orthorhombic Ag3MgSc4 (#47) | r2SCAN | reflectance (450 nm): 44 % | reflectance (550 nm): 43 % | reflectance (633 nm): 49 % | reflectance (650 nm): 50 %
tetragonal Ag4Ba5Mg4 (#87) | r2SCAN | shear modulus: 9.6 GPa | Young's modulus: 25.6 GPa | Poisson ratio: 0.33 | density: 4.75 g/cm³ | hydrostatic bulk modulus: 25.3 GPa | universal anisotropy index: 0.21